First-principles data

Compound; Space group; Theory; Result
infinite-layer LaNiO₂; -; r2SCAN; "unit cell volume 52.52 Å³; number of formula units Z 1"
CaNi₂Al₃; P6/mmm; r2SCAN; "unit cell volume (18 atoms) 287.1 Å³; volume per atom 15.95 Å³"
nickel sulfate; Cmcm; r2SCAN+D4; unit cell volume (Z = 4) 252.0 Å³
Ag₂MgSiTe₄; Pnma; r2SCAN; "unit cell volume 1039 Å³; number of atoms in the cell 32"
ZnSnP₂O₇; P-1; HSE06; unit cell volume (22 atoms) 324.5 Å³
Mn2Cr3FeO8; R-3m; PBE+U; unit cell volume (hexagonal axes, Z = 3) 477.1 Å³
PbMgSnS₃; Imm2; PBEsol; "unit cell volume 270.6 Å³; number of formula units Z 2"
cadmium hydroxyfluoride; P-3m1; HSE06+D3; "unit cell volume 92.40 Å³; number of formula units Z 2"
CaHfNi2C2; P-4m2; AM05; "unit cell volume 84.07 Å³; number of formula units Z 1"
TiZrCN; R3m; r2SCAN; "unit cell volume (hexagonal axes) 134.8 Å³; number of formula units Z 3"
Li2AgPSe2S2; Fmm2; SevenNet-0 (machine-learned potential); unit cell volume (32 atoms) 718.5 Å³
Sr₂Ca₂Mg₂AsP₃; Cm; BEEF-vdW; "unit cell volume 513.9 Å³; number of formula units Z 2; volume per atom 25.69 Å³"
CuMn2F9; P-3m1; r2SCAN; "unit cell volume (12 atoms) 162.7 Å³; volume per atom 13.56 Å³"
Ag₂ZrGe₂O₇; P-1; r2SCAN; "unit cell volume (24 atoms) 330.2 Å³; volume per atom 13.76 Å³"
HfFe₄Ge₆; I-42m; PET-OMat-S (machine-learned potential); unit cell volume (Z = 2) 328.9 Å³
open-framework silicon (Si24); Cmcm; BEEF-vdW; unit cell volume (24 atoms) 524.7 Å³